- RbMgCl3 (rubidium magnesium trichloride) (P63/mmc): r2SCAN+rVV10 cell volume 257.1 Å³, number of atoms in the cell 10
- TiGa7Mg15CuAg8S32 (P1): r2SCANh volume of the conventional unit cell 1405 Å³, number of atoms in the cell 64, volume per atom 21.95 Å³
- PbCr3B4O12 (R32): r2SCAN+U unit-cell volume (hexagonal axes, 60 atoms) 591.0 Å³
- BeH2 (Pnma): DFT-r2SCAN volume of the conventional unit cell (24 atoms) 232.8 Å³
- Ni4HfSi3 (Cmm2): DFT-PBEsol conventional cell volume (16 atoms) 203.7 Å³, volume per atom 12.73 Å³
- BiCuI4 (Imma): DFT-HSE06 unit cell volume (Z = 4) 1122 Å³, volume per atom 46.76 Å³
- TlIrZrMg (F-43m): SG4 volume of the conventional unit cell 287.5 Å³, number of formula units Z 4
- Sr3LiIn2 (P2/m): DFT-r2SCAN unit cell volume (Z = 1) 206.5 Å³
- BaSrAl4O8 (Imm2): DFT-r2SCAN cell volume V 387.0 Å³, number of formula units Z 2
- rock-salt TiC (Fm-3m): DFT-PBE cell volume 81.51 Å³, number of formula units Z 4, volume per atom 10.19 Å³
- 4H-Cu (P63/mmc): DFT-PBE unit cell volume (4 atoms) 48.36 Å³
- Al3Co2Ta (P4/mmm): DFT (LDA) unit cell volume 75.70 Å³, number of atoms in the cell 6